Simulation summary

Within r²SCAN, Co₄GeSi₇ (Fd3̄m, No. 227) is found to have a cell volume V of 1223 Å³, a number of formula units Z of 8 and a volume per atom of 12.74 Å³.
Within r²SCAN, La₂Ni₂I (R3̄m, No. 166) is found to have a volume of the conventional unit cell (hexagonal axes, Z = 3) of 392.9 Å³ and a volume per atom of 26.19 Å³.